According to r2SCAN+D3(BJ), orthorhombic Br1 S1 (Aea2) (at 2 GPa) has a lowest optical phonon frequency at Γ (imaginary shown as negative) of 39.87 cm-1.
According to r²SCAN, rhombohedral Cs1 K1 Se1 (R-3m) has a lowest optical phonon frequency at Γ (imaginary shown as negative) of 38.63 cm-1, a mean clamped-ion dielectric constant of 3.227, a static refractive index n(0) averaged over directions of 1.796 and an optical birefringence (extraordinary minus ordinary) of -0.018.